Calculated properties

| Crystal | Space group | Method | Result |
|---|---|---|---|
| Y2Au3Zn | #166 | r2SCAN+SOC | unit-cell volume (hexagonal axes) 362.3 Å³; number of atoms in the cell 18; volume per atom 20.13 Å³ |
| TiNb4 | #69 | DFT-PBEsol | unit-cell volume 345.4 Å³; number of formula units Z 4 |